Computed values

revPBE+D3(BJ) predicts that wurtzite ZnS has a conventional cell volume of 76.61 Å³, a number of atoms in the cell of 4 and a volume per atom of 19.15 Å³.
EAM (force field) gives TiMo2 [Fd-3m] a conventional cell volume (Z = 8) of 421.9 Å³.